Simulation summary

r²SCAN with HSE06 band edges run on CaMg(AsO4)F (space group C2/c), Cl on O's site, site 8f at 0.18 0.44 0.92 finished: ε(+/-) − E_v = 4.11 eV, E_c − ε(+/-) = 2.21 eV
r²SCAN with HSE06 band edges run on Y2ZnS4 (space group Pnma), Mg on Y's site, site 4a at 0 0 0 finished: ε(3+/0) − E_v = 0.33 eV, E_c − ε(3+/0) = 3.06 eV, ε(0/-) − E_v = 0.47 eV, E_c − ε(0/-) = 2.91 eV
HSE run on glassy O71.43Ta28.57, cobalt dopant on a tantalum site (Co_{Ta}), averaged over sites (remark: this method failed its lab check; a learned potential made the glass; often metastable; the carrier often lies away from the defect) finished: ε(3-/4-) − E_v = 4.93 eV, E_c − ε(3-/4-) = -0.05 eV
r²SCAN with HSE06 band edges run on monoclinic Zr3O3N2 (space group Cm), nitrogen self-interstitial (N_{i}) (remark: further charges may be stable) finished: ε(3+/+) − E_v = 1.32 eV, E_c − ε(3+/+) = 2.56 eV, ε(+/0) − E_v = 1.41 eV, E_c − ε(+/0) = 2.47 eV, ε(0/-) − E_v = 1.83 eV, E_c − ε(0/-) = 2.05 eV
HSE run on α-Al2O3, germanium–carbon complex (Ge_{Al}–C_{Al}) (remark: C_Al–Ge_Al(-2) has rearranged away from the named sites; the host may rearrange around C_Al–Ge_Al(-2)) finished: ε(0/2-) − E_v = 5.29 eV, E_c − ε(0/2-) = 2.82 eV
r²SCAN with HSE06 band edges run on stannite Cu2ZnSiS4, missing copper atom (v_{Cu}) finished: ε(0/-) − E_v = 0.15 eV, E_c − ε(0/-) = 2.39 eV
r²SCAN+rVV10 with HSE06 band edges run on cubic Cd7ZnTe8 (space group F-43m), hydrogen interstitial defect (H_{i}) finished: ε(+/-) − E_v = 1.02 eV, E_c − ε(+/-) = 0.59 eV
r²SCAN with HSE06 band edges run on rhombohedral BiSc(BO3)2 (space group R-3), nitrogen dopant on an oxygen site (N_{O}) finished: ε(2+/+) − E_v = 0.62 eV, E_c − ε(2+/+) = 4.51 eV, ε(+/0) − E_v = 0.70 eV, E_c − ε(+/0) = 4.43 eV, ε(0/-) − E_v = 1.58 eV, E_c − ε(0/-) = 3.55 eV
HSE run on NbRuSb half-Heusler, tellurium dopant on an antimony site (Te_{Sb}) (remark: further charges may be stable) finished: ε(+/0) − E_v = 1.02 eV, E_c − ε(+/0) = 0.00 eV
r²SCAN with HSE06 band edges run on orthorhombic CoSbS3 (space group Pnma), missing antimony atom (v_{Sb}) (remark: further charges may be stable) finished: ε(+/-) − E_v = 0.08 eV, E_c − ε(+/-) = 0.98 eV, ε(-/3-) − E_v = 0.65 eV, E_c − ε(-/3-) = 0.40 eV
r²SCAN with HSE06 band edges run on rhombohedral MgCN2 (space group R-3m), hydrogen interstitial defect (H_{i}) finished: ε(+/-) − E_v = 2.53 eV, E_c − ε(+/-) = 2.55 eV
HSE run on Ga2SiSe (space group I-42d), interstitial Se (remark: further charges may be stable) finished: ε(0/2-) − E_v = 1.61 eV, E_c − ε(0/2-) = 0.14 eV
HSE run on orthorhombic LaCuHf2N4 (space group Cmcm), magnesium dopant on a copper site (Mg_{Cu}) (remark: further charges may be stable) finished: ε(+/0) − E_v = 1.01 eV, E_c − ε(+/0) = 0.00 eV
DD-RSH-CAM run on Hg2CdS3 (space group Cc), S vacancy, site 4a at 0.37 0.42 0.12 (remark: further charges may be stable) finished: ε(2+/0) − E_v = 1.16 eV, E_c − ε(2+/0) = 0.02 eV
HSE run on dehydroxylated pyrophyllite (Al2Si4O11) (space group P-1), Al on Si's site, site 2i at 0.41 0.14 0.3 (remark: further charges may be stable) finished: ε(0/-) − E_v = 0.91 eV, E_c − ε(0/-) = 5.20 eV
r²SCAN with HSE06 band edges run on tetragonal SrCu2O2 (space group I41/amd), strontium self-interstitial (Sr_{i}) (remark: further charges may be stable) finished: ε(2+/+) − E_v = 2.50 eV, E_c − ε(2+/+) = 0.69 eV, ε(+/0) − E_v = 2.66 eV, E_c − ε(+/0) = 0.53 eV